{"formula": "Ti4Nb4Ta4CoCu3", "sg": "P-43m", "xc": "PBEsol+DMFT", "Sommerfeld coefficient γ [mJ/(mol K²)]": 51.10}
{"formula": "TiAgIn(100) slab", "sg": "C2/m, monoclinic", "case": "d_slab = 21.4 Å", "xc": "PBEsol+DMFT", "Sommerfeld coefficient γ [mJ/(mol K²)]": 14.067}
{"formula": "Zr3Nb3Ir2", "sg": "Pmm2, orthorhombic", "case": "in the unit cell of Ti3Nb3Ir2", "xc": "PBEsol+DMFT", "Sommerfeld coefficient γ [mJ/(mol K²)]": 14.168}
{"formula": "In4Co4BiSb3", "sg": "P-43m", "xc": "PBEsol+DMFT", "Sommerfeld coefficient γ [mJ/(mol K²)]": 16.82}